Computed values

We ran r2SCAN meta-GGA on wurtzite GaN (temperature: 300) and found that its largest eigenvalue of κ_lat (r2SCAN, phonon BTE, T = 300 K) is 231.65 W/m·K, its average LTC at 300 K excluding isotope scattering, from r2SCAN Boltzmann transport calculations is 314.95 W/m·K, its r2SCAN BTE 4ph share of heat-carrying phonon scattering at T = 300 K is 5.7 %, its r2SCAN BTE mean free path Λ50 at 50% thermal conductivity accumulation at 300 K is 355.9 nm, its aa component of the lattice thermal conductivity tensor at 300 K (BTE with r2SCAN force constants) is 229.77 W/m·K and its lattice thermal conductivity along the b axis at 300 K (BTE, r2SCAN) is 229.77 W/m·K. In the lab, it shows a thermal conductivity of 2 W/(cm K) (single crystal, 1e+18 carriers per cm³, in the basal plane, 298 K, n-type, laser flash). When ScGa3O5 [C2/m] (temperature: 300) is calculated with r2SCAN meta-GGA, the largest eigenvalue of κ_lat (r2SCAN, phonon BTE, T = 300 K) is 30.46 W/m·K, the average LTC at 300 K excluding isotope scattering, from r2SCAN Boltzmann transport calculations is 16.59 W/m·K, the r2SCAN BTE 4ph share of heat-carrying phonon scattering at T = 300 K is 4.9 %, the r2SCAN BTE mean free path Λ50 at 50% thermal conductivity accumulation at 300 K is 79.9 nm, the aa component of the lattice thermal conductivity tensor at 300 K (BTE with r2SCAN force constants) is 11.09 W/m·K and the lattice thermal conductivity along the b axis at 300 K (BTE, r2SCAN) is 30.46 W/m·K. When orthorhombic NbICl3 [Immm] is calculated with r2SCAN+rVV10, the largest eigenvalue of κ_lat (r2SCAN, phonon BTE, T = 300 K) is 3.64 W/m·K. When tetragonal Al2GeSe [P-4m2] (temperature: 300) is calculated with r2SCAN meta-GGA, the largest eigenvalue of κ_lat (r2SCAN, phonon BTE, T = 300 K) is 23.52 W/m·K, the average LTC at 300 K excluding isotope scattering, from r2SCAN Boltzmann transport calculations is 24.22 W/m·K, the r2SCAN BTE 4ph share of heat-carrying phonon scattering at T = 300 K is 8.4 %, the r2SCAN BTE mean free path Λ50 at 50% thermal conductivity accumulation at 300 K is 107.4 nm, the aa component of the lattice thermal conductivity tensor at 300 K (BTE with r2SCAN force constants) is 23.52 W/m·K and the lattice thermal conductivity along the b axis at 300 K (BTE, r2SCAN) is 23.52 W/m·K. When orthorhombic RhCrMgS4 [Imma] (temperature: 300) is calculated with r2SCAN meta-GGA (remark: without scattering by spins), the largest eigenvalue of κ_lat (r2SCAN, phonon BTE, T = 300 K) is 25.10 W/m·K, the average LTC at 300 K excluding isotope scattering, from r2SCAN Boltzmann transport calculations is 22.88 W/m·K, the aa component of the lattice thermal conductivity tensor at 300 K (BTE with r2SCAN force constants) is 21.60 W/m·K, the lattice thermal conductivity along the b axis at 300 K (BTE, r2SCAN) is 25.10 W/m·K and the phonon thermal conductivity along the c axis at 300 K from r2SCAN Boltzmann transport calculations is 21.05 W/m·K. When tetragonal Pt2SeS [P-4m2] (temperature: 300) is calculated with r2SCAN meta-GGA, the largest eigenvalue of κ_lat (r2SCAN, phonon BTE, T = 300 K) is 50.44 W/m·K, the average LTC at 300 K excluding isotope scattering, from r2SCAN Boltzmann transport calculations is 49.17 W/m·K, the r2SCAN four-phonon scattering fraction for heat-carrying modes at 300 K is 9 %, the r2SCAN BTE mean free path Λ50 at 50% thermal conductivity accumulation at 300 K is 214.8 nm, the aa component of the lattice thermal conductivity tensor at 300 K (BTE with r2SCAN force constants) is 50.44 W/m·K and the lattice thermal conductivity along the b axis at 300 K (BTE, r2SCAN) is 50.44 W/m·K. When trigonal In4Sc2O9 [P-3c1] is calculated with r2SCAN meta-GGA, the largest eigenvalue of κ_lat (r2SCAN, phonon BTE, T = 300 K) is 10.45 W/m·K.